Computed values

Pb3SnSe4 (C2/m); LAK; cell volume V (16 atoms) 493.9 Å³; volume per atom 30.87 Å³
TaHf2AlB8 (P6/mmm); PET-OMAD-S (machine-learned potential); volume of the conventional unit cell 110.7 Å³; number of formula units Z 1
monoclinic Ga$_2$GeO$_7$Sn (Cm); SG4; cell volume (Z = 2) 267.1 Å³
tetragonal CaPb$_2$Se$_3$ (I4/mmm); DFT-r2SCAN; unit cell volume 342.7 Å³; number of atoms in the cell 12
triclinic erbium borate (P$\bar{1}$); r2SCAN+rVV10; unit cell volume 586.2 Å³; number of formula units Z 12; volume per atom 9.770 Å³
cubic potassium monosilicide (P$\bar{4}$3n); DFT-r2SCAN; volume of the unit cell (Z = 32) 2010 Å³
monoclinic ordered In$_{0.6}$Al$_{0.4}$P (C2/m); PET-OMat-S (machine-learned potential); cell volume V (20 atoms) 382.9 Å³; volume per atom 19.15 Å³
tetragonal Ni$_2$RhZr$_5$ (I4/mcm); DFT-r2SCAN; unit cell volume (32 atoms) 594.9 Å³
orthorhombic Br$_2$ClTl$_3$ (Immm); PET-OMAD-S (machine-learned potential); unit cell volume 408.3 Å³; number of atoms in the cell 12
tetragonal Al$_3$InP$_4$ (I$\bar{4}$2m); GFN1-xTB (tight binding); unit cell volume 361.7 Å³; number of formula units Z 2
tetragonal Ba$_3$Bi$_2$Ni$_2$O$_{12}$Sr (P$\bar{4}$m2); DFT-PBEsol; unit cell volume 265.7 Å³; number of formula units Z 1; volume per atom 13.28 Å³
monoclinic NiRu$_2$ (C2/c); DFT-HSE06; unit-cell volume (12 atoms) 147.8 Å³; volume per atom 12.31 Å³
orthorhombic Cr$_4$Pd (Fmmm); MACE-MPA-0 (machine-learned potential); unit cell volume 253.9 Å³; number of atoms in the cell 20
orthorhombic N$_4$TiW$_2$Zr (Pmm2); PET-OMat-S (machine-learned potential); volume of the conventional unit cell 84.31 Å³; number of formula units Z 1
rhombohedral AsSb$_2$Te (R$\bar{3}$m); TM; unit cell volume (hexagonal axes) 318.1 Å³; number of formula units Z 3
Sr3Al5 (P63/mmc); DFT-r2SCAN; volume of the conventional unit cell (16 atoms) 421.6 Å³
K2NiF4-type CrO$_4$Sr$_2$; SevenNet-l3i5 (machine-learned potential); unit cell volume (Z = 2) 188.1 Å³
monoclinic AgAuS$_4$ (P2/c); PET-OMat-S (machine-learned potential); unit-cell volume 260.0 Å³; number of atoms in the cell 12
cubic aluminium monoselenide (Fm$\bar{3}$m); DFT-HSE06; volume of the unit cell 159.5 Å³; number of atoms in the cell 8
hexagonal GaO$_3$Sc (P6$_3$/mmc); DFT (LDA); unit-cell volume (10 atoms) 112.5 Å³
K2AcNpSe4 (P2/m); r2SCAN+rVV10; unit-cell volume 257.3 Å³; number of atoms in the cell 8
MgSiP2 (Pna21); DFT-HSE06; cell volume (Z = 4) 334.7 Å³
monoclinic Ge$_2$NiSi$_2$Ti (C2); DFT (LDA); unit cell volume (12 atoms) 165.7 Å³; volume per atom 13.81 Å³
rhombohedral Mg$_4$SSe$_3$ (R3m); DFT-PBEsol; unit cell volume (hexagonal axes) 605.0 Å³; number of formula units Z 3